Ag2 Al1 Sc1 (space group Fm-3m) by GGA-PBEsol -> unit cell volume (16 atoms) 276.0 Å³, volume per atom 17.25 Å³
Au1 Ba8 Cu3 (space group C2/m) by r²SCAN -> unit cell volume (24 atoms) 981.0 Å³
Al1 K1 O6 Zr2 (space group P4/mmm) by MACE-MPA-0 (machine-learned potential) -> unit cell volume (10 atoms) 143.9 Å³
Hf1 S1 Te1 (space group P3m1) by r²SCAN+rVV10 -> unit cell volume 79.65 Å³, number of formula units Z 1, volume per atom 26.55 Å³
Co1 Mn1 (space group Pmma) by GGA-PBEsol -> unit cell volume (4 atoms) 39.98 Å³, volume per atom 9.994 Å³
Ba1 Cr1 Cs1 F6 (space group P6_3mc) by r²SCAN+U -> unit cell volume 293.2 Å³, number of formula units Z 2
Ba4 Bi1 O1 Sb1 (space group I4mm) by r²SCAN -> unit cell volume 523.3 Å³, number of atoms in the cell 14
Ag2 Ca1 Pd1 (space group Cmcm) by r²SCAN -> unit cell volume 327.4 Å³, number of formula units Z 4, volume per atom 20.46 Å³
zinc-blende ZnSe (space group F-43m) by GGA-PBEsol -> unit cell volume (8 atoms) 179.3 Å³
Mg1 Sr1 Zn1 (space group P4/nmm) by GGA-PBEsol -> unit cell volume 163.3 Å³, number of atoms in the cell 6
Mo2 Ru3 (space group I4/mmm) by GGA-PBEsol -> unit cell volume 145.2 Å³, number of atoms in the cell 10
Cr1 Mg2 N4 Ta1 (space group P2/m) by SevenNet-0 (machine-learned potential) -> unit cell volume 83.20 Å³, number of formula units Z 1
Pd6HgTe2 (space group I-4m2) by r²SCAN+rVV10 -> unit cell volume 351.5 Å³, number of formula units Z 2, volume per atom 19.53 Å³
Ag3 Au6 Mn1 (space group P-1) by r²SCAN -> unit cell volume 345.4 Å³, number of atoms in the cell 20
B4 H16 Li1 Y1 (space group P-42m) by r²SCAN+rVV10 -> unit cell volume (Z = 1) 207.9 Å³
Ag2 Co3 Cu2 (space group I4mm) by r²SCAN -> unit cell volume (Z = 2) 182.5 Å³
I1 La1 Ni1 (space group P6_3/mmc) by r²SCAN+rVV10 -> unit cell volume (Z = 4) 350.8 Å³
TlCu2Te3 (space group Cc) by r²SCAN+rVV10 -> unit cell volume 680.6 Å³, number of atoms in the cell 24, volume per atom 28.36 Å³
C32H20N4 (space group P-1) by r²SCAN+rVV10 -> unit cell volume (56 atoms) 551.6 Å³
Cl2 F1 K1 Pd1 (space group P4/mmm) by r²SCAN -> unit cell volume (Z = 1) 104.6 Å³, volume per atom 20.92 Å³
Co2 Cu2 Ir1 Pt1 (space group P3m1) by GGA-PBEsol -> unit cell volume 149.2 Å³, number of atoms in the cell 12, volume per atom 12.44 Å³
CeHf3O8 (space group Pm-3m) by GGA-PBE -> unit cell volume 138.2 Å³, number of formula units Z 1, volume per atom 11.52 Å³
SbCl5 (space group P63/mmc) by r²SCAN+rVV10 -> unit cell volume 367.7 Å³, number of atoms in the cell 12
Cu3 O3 Pd1 (space group C2/c) by r²SCAN+U -> unit cell volume (28 atoms) 350.6 Å³